Calculated properties

Sr3LaScN4 (P-1, triclinic) was studied in r2SCAN+rVV10, where its E<sub>form</sub> equals -1.24 eV/atom.
FePdPt<sub>2</sub>O<sub>6</sub> (Cmmm) was studied in r2SCAN+U, where its G equals 75.8 GPa, its elastic modulus equals 204 GPa, its Poisson's coefficient ν equals 0.34, its density equals 9.60 g/cc, its bulk modulus B equals 215 GPa and its universal anisotropic index equals 1.2.
Zn4Ag3 (I4/mmm) was studied in r2SCAN (remark: without LO-TO splitting), where its highest Γ-point phonon frequency equals 177 cm-1.
Within HSE06, Sc<sub>3</sub>S<sub>2</sub> (R-3m) (strained +2.25% in shear between [11-20] and [0001]) is found to have a computed band-gap energy of 0.00 eV.
Y2Ni2B2CN (P4mm) was studied in r2SCAN, where its zz component of the N electric-field-gradient tensor in its principal axis system equals -1.18 ×10²¹ V/m², its asymmetry parameter η of the N EFG tensor equals 0.00, its absolute value of the nuclear quadrupole coupling constant of nitrogen equals 0.582 MHz and its frequency of the uppermost N NQR line equals 0.437 MHz.
Within HSE06, LaIn(PO<sub>4</sub>)<sub>2</sub> (P-3) is found to have an ε<sub>∞</sub> of 3.01, a real part of the refractive index of 1.74, a linear birefringence of 0.021, a reflectance R (hν < E<sub>g</sub>) of 0.072 and a clamped-ion polarisability of 15.0 Å³ per formula unit.
Fe<sub>5</sub>Ir (Cmmm) was studied in r2SCAN, where its closest Fe–Fe contact distance equals 2.45 Å and its distance between the nearest iron and iridium atoms equals 2.53 Å.
Na<sub>2</sub>TlOsBr<sub>8</sub> (P2/m) was studied in HSE06, where its highest Os on-site moment magnitude within atom-centered spheres equals 0.76 μ_B.
Tl<sub>4</sub>Ce<sub>3</sub>S<sub>8</sub> (R-3m) was studied in r2SCAN+rVV10, where its valence-band hole effective mass within the ab plane equals 1.1 mₑ and its m<sub>h</sub>* (∥ c) equals 3.1 mₑ.
Mg3HgO4 (Pmn21) was studied in r2SCAN, where its static dielectric constant equals 8.4.
Cs2SnGeF2Br4 (Pm) was studied in r2SCAN, where its V/N equals 31.1 Å³ per atom.
Within r2SCAN, a neutral Vac<sub>Y</sub> center in YIr<sub>4</sub>B<sub>4</sub> (P4<sub>2</sub>/n) (Y-rich conditions) is found to have a formation energy before relaxation of 4.74 eV and a change in net magnetic moment of 0.0 μ_B.
Within r2SCAN+rVV10, amorphous In20Ga8S66Se6 (remark: a learned potential made the glass; this method failed its lab check; its conductivities tend to be low) is found to have a κ<sub>AF</sub>(600 K) of 0.204 W m⁻¹ K⁻¹.
Cu5Mn2(PO4)4(OH)2 (P-1) was studied in r2SCAN+U, where its computed band-gap energy equals 1.77 eV.
Within r2SCAN, Ti3TaGe2C2 (P3m1) is found to have an imaginary part of the interband dielectric function at 0.5 eV of 38, an imaginary part of the interband dielectric function at 0.75 eV of 35, an imaginary part of the interband dielectric function at 1 eV of 32, an imaginary part of the interband dielectric function at 1.25 eV of 25, an imaginary part of the interband dielectric function at 1.5 eV of 20 and an imaginary part of the interband dielectric function at 2 eV of 16.
Within r2SCAN, LaY<sub>2</sub>Sn (P4/mmm) is found to have a zz component of the La electric-field-gradient tensor in its principal axis system of 7.73 ×10²¹ V/m², an asymmetry parameter η of the La EFG tensor of 0.00, an absolute value of the nuclear quadrupole coupling constant of lanthanum of 38.5 MHz, a frequency of the uppermost La NQR line of 8.26 MHz, a zz component of the Y electric-field-gradient tensor in its principal axis system of 1.99 ×10²¹ V/m² and an asymmetry parameter η of the Y EFG tensor of 0.80.